Computed values

Formula & Symmetry & Theory & Result \\
\hline
B$_{7}$NP$_{6}$ & I$\bar{4}$m2 & PET-OMat-S (machine-learned potential) & unit cell volume 304.6 Å³; number of formula units Z 2 \\
boron phosphide (BP) & P$\bar{6}$m2 & PBE+D3(BJ) & unit cell volume 20.02 Å³; number of formula units Z 1; volume per atom 10.01 Å³ \\
PdBiSe & P213 & r2SCAN & unit cell volume 274.8 Å³; number of atoms in the cell 12 \\
SnGe$_{2}$Si$_{4}$C$_{3}$ & Cm & r2SCAN & unit cell volume (20 atoms) 293.3 Å³; volume per atom 14.66 Å³ \\
Sr$_{2}$CaMgO$_{4}$ & I$\bar{4}$m2 & r²SCAN+D3(BJ) & unit cell volume 229.7 Å³; number of atoms in the cell 16 \\
tin arsenide (SnAs) & F$\bar{4}$3m & r²SCAN+rVV10 & unit cell volume 255.9 Å³; number of formula units Z 4 \\
Co$_{5}$Al$_{2}$In & Cmmm & PBEsol & unit cell volume (Z = 2) 192.1 Å³ \\
behierite (BTaO$_{4}$) & - & PBE & unit cell volume (24 atoms) 217.4 Å³ \\